Computed values

LaMn<sub>2</sub>SiN (Cmcm, orthorhombic) was studied in DFT (r2SCAN), where its cell volume V equals 320.8 Å³ and its number of atoms in the cell equals 20.

HgZnSSe (R3m, rhombohedral) was studied in DFT (LDA), where its cell volume V (hexagonal axes) equals 277.3 Å³ and its number of formula units Z equals 3.

delafossite PdCoO<sub>2</sub> (R-3m, rhombohedral) was studied in DFT-PBE, where its cell volume V (hexagonal axes) equals 126.4 Å³ and its number of atoms in the cell equals 12.

Within DFT (LDA), PtMn (R-3m, rhombohedral) (remark: not the ground state; doubtful) is found to have a cell volume V (hexagonal axes, 12 atoms) of 152.1 Å³.

Within MACE-MPA-0 (machine-learned potential), SiGeO4 (Cmmm) is found to have a cell volume V of 106.4 Å³, a number of formula units Z of 2 and a volume per atom of 8.871 Å³.

IrAl (P4/mmm, tetragonal) was studied in PET-OMat-S (machine-learned potential), where its cell volume V equals 27.39 Å³, its number of formula units Z equals 1 and its volume per atom equals 13.69 Å³.

Within PET-OMAD-S (machine-learned potential), α-B (R-3m) is found to have a cell volume V (hexagonal axes, 36 atoms) of 257.9 Å³.

Within hybrid DFT (HSE06), Sr2HfZrO6 (I4/m) is found to have a cell volume V of 275.2 Å³, a number of formula units Z of 2 and a volume per atom of 13.76 Å³.

Na<sub>3</sub>SI (Pm-3m, cubic) was studied in PBE+D3(BJ), where its cell volume V (Z = 1) equals 141.9 Å³ and its volume per atom equals 28.38 Å³.

Within DFT (r2SCAN), NaLiB<sub>4</sub>O<sub>7</sub> (Fdd2, orthorhombic) is found to have a cell volume V (208 atoms) of 1912 Å³.

Ge<sub>2</sub>Sb<sub>2</sub>Se<sub>2</sub>Te<sub>3</sub> (Cm, monoclinic) was studied in DFT-PBEsol, where its cell volume V (18 atoms) equals 503.0 Å³ and its volume per atom equals 27.94 Å³.

Ru<sub>5</sub>Ni<sub>5</sub>IrCo (Imm2, orthorhombic) was studied in DFT-PBEsol, where its cell volume V equals 288.4 Å³ and its number of formula units Z equals 2.

KGdSc<sub>4</sub>S<sub>6</sub> (P-3m1, trigonal) was studied in DFT (r2SCAN), where its cell volume V (Z = 1) equals 240.6 Å³.

LaGeBO<sub>5</sub> stillwellite (P3<sub>1</sub>, trigonal) was studied in DFT (r2SCAN), where its cell volume V (Z = 3) equals 293.3 Å³.

Within r2SCAN+SOC, MgLaCu<sub>2</sub>Al (I-4m2, tetragonal) is found to have a cell volume V (Z = 2) of 197.8 Å³ and a volume per atom of 19.78 Å³.

AlB<sub>2</sub>N<sub>3</sub> (P-4m2, tetragonal) was studied in DFT-PBEsol, where its cell volume V equals 87.00 Å³, its number of atoms in the cell equals 12 and its volume per atom equals 7.250 Å³.

Within DFT-PBEsol, Sn<sub>3</sub>Si<sub>5</sub> (P1, triclinic) is found to have a cell volume V of 199.4 Å³ and a number of formula units Z of 1.

Within DFT (r2SCAN), Cs<sub>2</sub>SrMgBi<sub>2</sub> (P-4m2, tetragonal) is found to have a cell volume V (6 atoms) of 266.7 Å³ and a volume per atom of 44.45 Å³.

SrGe<sub>2</sub>Br<sub>5</sub>Cl (Cm, monoclinic) was studied in PET-OMAD-S (machine-learned potential), where its cell volume V equals 581.1 Å³ and its number of formula units Z equals 2.

CdGe<sub>3</sub>Se<sub>4</sub> (R-3m, rhombohedral) was studied in r2SCAN+rVV10, where its cell volume V (hexagonal axes) equals 1191 Å³ and its number of formula units Z equals 6.

TaVWCrAgAl (P4mm, tetragonal) was studied in DFT (r2SCAN), where its cell volume V equals 375.6 Å³, its number of atoms in the cell equals 24 and its volume per atom equals 15.65 Å³.

Within SevenNet-0 (machine-learned potential), ThNCl (R-3m, rhombohedral) is found to have a cell volume V (hexagonal axes, Z = 6) of 435.2 Å³.

Within r2SCANh, kieserite-type FeSO<sub>4</sub>·H<sub>2</sub>O is found to have a cell volume V of 363.6 Å³ and a number of atoms in the cell of 36.

TlAsO<sub>3</sub> (R-3, rhombohedral) was studied in vdW-DF3-opt2, where its cell volume V (hexagonal axes) equals 488.4 Å³ and its number of formula units Z equals 6.

Within DFT (r2SCAN), Cd<sub>4</sub>ZnSTe<sub>4</sub> (R3m, rhombohedral) is found to have a cell volume V (hexagonal axes) of 954.2 Å³ and a number of atoms in the cell of 30.

Within DFT (r2SCAN), Ti<sub>3</sub>NbC<sub>2</sub>As<sub>2</sub> (P3m1, trigonal) is found to have a cell volume V (8 atoms) of 108.2 Å³ and a volume per atom of 13.53 Å³.

ScMg<sub>3</sub>AlO<sub>6</sub> (R3m, rhombohedral) was studied in MACE-MPA-0 (machine-learned potential), where its cell volume V (hexagonal axes, Z = 3) equals 382.9 Å³ and its volume per atom equals 11.60 Å³.

Mg2ZnO3 (I4/mmm) was studied in PET-MAD-S 1.6 (machine-learned potential), where its cell volume V (12 atoms) equals 113.1 Å³.

Within MACE-MPA-0 (machine-learned potential), Ba5Hf4Se13 (I4/mmm) is found to have a cell volume V (44 atoms) of 1300 Å³.

Within DFT-PBE, InGa<sub>2</sub>Al<sub>2</sub>PAs<sub>4</sub> (Cm, monoclinic) is found to have a cell volume V of 482.2 Å³ and a number of atoms in the cell of 20.

Within DFT (r2SCAN), LaPt<sub>2</sub>Ge (Cmcm, orthorhombic) is found to have a cell volume V (16 atoms) of 331.5 Å³ and a volume per atom of 20.72 Å³.

Within SevenNet-l3i5 (machine-learned potential), Na<sub>4</sub>WO<sub>5</sub> (I4, tetragonal) is found to have a cell volume V of 267.5 Å³, a number of formula units Z of 2 and a volume per atom of 13.38 Å³.